WTeS (space group F-43m, #216) was studied in hybrid DFT (HSE06), where its sizes of the largest moments within atomic spheres (W) equals 0.26 μB. Ba6La2Fe4O15 (space group Cc) was studied in hybrid DFT (HSE06), where its sizes of the largest moments within atomic spheres (Fe) equals 3.89 μB and its sizes of the largest moments within atomic spheres (O) equals 0.21 μB. Within hybrid DFT (HSE06), Fe2ZnF6 (space group P21/c, #14) is found to have a sizes of the largest moments within atomic spheres (Fe) of 3.45 μB. NbTe2 (space group P63/mmc, #194) was studied in hybrid DFT (HSE06), where its sizes of the largest moments within atomic spheres (Nb) equals 0.70 μB. Within hybrid DFT (HSE06), NiCr3P6O24 (space group P1, #1) is found to have a sizes of the largest moments within atomic spheres (Cr) of 1.69 μB, a sizes of the largest moments within atomic spheres (Ni) of 0.63 μB and a sizes of the largest moments within atomic spheres (O) of 0.12 μB.